Simulation summary

DFT-PBEsol run on In4N2PAs (space group P3m1), Te substituting for P, 1 in 4 finished: substitution energy = 0.62 eV